Calculated properties

1. AlBiO₆Te [P312], temperature: 300: Boltzmann equation in PET-MAD, on a structure that the potential relaxed and DFT didn't relative weight of the Wigner coherence term in κ_lat at 300 K (BTE with an ML interatomic potential) 3.02 %, fraction of the scattering of heat-carrying phonons arising from four-phonon (4ph) processes at 300 K in a Boltzmann transport calculation with a machine learning interatomic potential (MLIP) 6.3 %, Λ at κ_cum/κ_L = 0.5 (MLP-based phonon BTE, 300 K) 20.1 nm, phonon thermal conductivity along a at 300 K from the BTE with MLIP force constants 7.31 W m-1 K-1, κ_ph,b (300 K, MLIP + BTE) 7.31 W m-1 K-1, κ_L along c at 300 K (MLIP-BTE) 4.96 W m-1 K-1
2. BeSe [F4̄3m], temperature: 300, grain: 20: Boltzmann equation in PET-MAD, on a structure that the potential relaxed and DFT didn't relative weight of the Wigner coherence term in κ_lat at 300 K (BTE with an ML interatomic potential) 0.49 %, fraction of the scattering of heat-carrying phonons arising from four-phonon (4ph) processes at 300 K in a Boltzmann transport calculation with a machine learning interatomic potential (MLIP) 8.7 %, Λ at κ_cum/κ_L = 0.5 (MLP-based phonon BTE, 300 K) 131.0 nm, phonon thermal conductivity along a at 300 K from the BTE with MLIP force constants 103.67 W m-1 K-1, κ_ph,b (300 K, MLIP + BTE) 103.67 W m-1 K-1, κ_L along c at 300 K (MLIP-BTE) 103.67 W m-1 K-1
3. GeO₄Zr [I4₁/a], temperature: 300, grain: 20: Boltzmann equation in PET-MAD, on a structure that the potential relaxed and DFT didn't relative weight of the Wigner coherence term in κ_lat at 300 K (BTE with an ML interatomic potential) 3.23 %, fraction of the scattering of heat-carrying phonons arising from four-phonon (4ph) processes at 300 K in a Boltzmann transport calculation with a machine learning interatomic potential (MLIP) 2.1 %, Λ at κ_cum/κ_L = 0.5 (MLP-based phonon BTE, 300 K) 31.9 nm, phonon thermal conductivity along a at 300 K from the BTE with MLIP force constants 15.02 W m-1 K-1, κ_ph,b (300 K, MLIP + BTE) 15.02 W m-1 K-1, κ_L along c at 300 K (MLIP-BTE) 8.77 W m-1 K-1
4. Si5C2N4 [P31m], temperature: 300, grain: 20: Boltzmann equation in PET-MAD, on a structure that the potential relaxed and DFT didn't relative weight of the Wigner coherence term in κ_lat at 300 K (BTE with an ML interatomic potential) 0.16 %, fraction of the scattering of heat-carrying phonons arising from four-phonon (4ph) processes at 300 K in a Boltzmann transport calculation with a machine learning interatomic potential (MLIP) 1.6 %, Λ at κ_cum/κ_L = 0.5 (MLP-based phonon BTE, 300 K) 620.2 nm, phonon thermal conductivity along a at 300 K from the BTE with MLIP force constants 176.39 W m-1 K-1, κ_ph,b (300 K, MLIP + BTE) 176.39 W m-1 K-1, κ_L along c at 300 K (MLIP-BTE) 195.52 W m-1 K-1
5. Cr₃Cs₂Ni₂O₁₂ [P2₁3], temperature: 300: Boltzmann equation in PET-OMat, on a structure that the potential relaxed and DFT didn't relative weight of the Wigner coherence term in κ_lat at 300 K (BTE with an ML interatomic potential) 41.43 %, fraction of the scattering of heat-carrying phonons arising from four-phonon (4ph) processes at 300 K in a Boltzmann transport calculation with a machine learning interatomic potential (MLIP) 8.3 %, Λ at κ_cum/κ_L = 0.5 (MLP-based phonon BTE, 300 K) 26.7 nm, phonon thermal conductivity along a at 300 K from the BTE with MLIP force constants 1.02 W m-1 K-1, κ_ph,b (300 K, MLIP + BTE) 1.02 W m-1 K-1, κ_L along c at 300 K (MLIP-BTE) 1.02 W m-1 K-1
6. TlAu3S2 [Ima2], temperature: 300: Boltzmann equation in PET-MAD, on a structure that the potential relaxed and DFT didn't relative weight of the Wigner coherence term in κ_lat at 300 K (BTE with an ML interatomic potential) 31.00 %, fraction of the scattering of heat-carrying phonons arising from four-phonon (4ph) processes at 300 K in a Boltzmann transport calculation with a machine learning interatomic potential (MLIP) 18.0 %, Λ at κ_cum/κ_L = 0.5 (MLP-based phonon BTE, 300 K) 6.1 nm, phonon thermal conductivity along a at 300 K from the BTE with MLIP force constants 0.63 W m-1 K-1, κ_ph,b (300 K, MLIP + BTE) 0.32 W m-1 K-1, κ_L along c at 300 K (MLIP-BTE) 0.40 W m-1 K-1
7. AcAs [Fm-3m], temperature: 300: Boltzmann equation in PET-MAD, on a structure that the potential relaxed and DFT didn't relative weight of the Wigner coherence term in κ_lat at 300 K (BTE with an ML interatomic potential) 0.00 %, fraction of the scattering of heat-carrying phonons arising from four-phonon (4ph) processes at 300 K in a Boltzmann transport calculation with a machine learning interatomic potential (MLIP) 9.0 %, Λ at κ_cum/κ_L = 0.5 (MLP-based phonon BTE, 300 K) 76.0 nm, phonon thermal conductivity along a at 300 K from the BTE with MLIP force constants 15.37 W m-1 K-1, κ_ph,b (300 K, MLIP + BTE) 15.37 W m-1 K-1, κ_L along c at 300 K (MLIP-BTE) 15.37 W m-1 K-1
8. MoO₂ [Pnma], temperature: 300: Boltzmann equation in PET-MAD, on a structure that the potential relaxed and DFT didn't relative weight of the Wigner coherence term in κ_lat at 300 K (BTE with an ML interatomic potential) 3.19 %, fraction of the scattering of heat-carrying phonons arising from four-phonon (4ph) processes at 300 K in a Boltzmann transport calculation with a machine learning interatomic potential (MLIP) 3.5 %, Λ at κ_cum/κ_L = 0.5 (MLP-based phonon BTE, 300 K) 60.2 nm, phonon thermal conductivity along a at 300 K from the BTE with MLIP force constants 12.94 W m-1 K-1, κ_ph,b (300 K, MLIP + BTE) 10.88 W m-1 K-1, κ_L along c at 300 K (MLIP-BTE) 9.55 W m-1 K-1
9. Al₂GaKP₄Zn [P3m1], temperature: 300: Boltzmann equation in PET-MAD, on a structure that the potential relaxed and DFT didn't relative weight of the Wigner coherence term in κ_lat at 300 K (BTE with an ML interatomic potential) 0.79 %, fraction of the scattering of heat-carrying phonons arising from four-phonon (4ph) processes at 300 K in a Boltzmann transport calculation with a machine learning interatomic potential (MLIP) 10.8 %, Λ at κ_cum/κ_L = 0.5 (MLP-based phonon BTE, 300 K) 34.0 nm, phonon thermal conductivity along a at 300 K from the BTE with MLIP force constants 18.00 W m-1 K-1, κ_ph,b (300 K, MLIP + BTE) 18.00 W m-1 K-1, κ_L along c at 300 K (MLIP-BTE) 2.15 W m-1 K-1